Calculations on RhMo (Cmmm) with MACE-MPA-0 (machine-learned potential) yield an enthalpy of formation of -0.17 eV per atom.